tetragonal CrV2O3 [P4/mmm] | DFT (PBE) | incompressibility 244 GPa
trigonal InCrF3 [P3121] | r²SCAN+rVV10 | V/N 15 Å³/atom